DFT results

Task: estimate the EAM (force field) result for Ti6Ni3AgAl2 in I4mm, No. 107.
Answer: volume of the conventional unit cell (24 atoms) 382.2 Å³

Task: estimate the OFR2 result for β-PdCu.
Answer: volume of the conventional unit cell 26.04 Å³, number of atoms in the cell 2 and volume per atom 13.02 Å³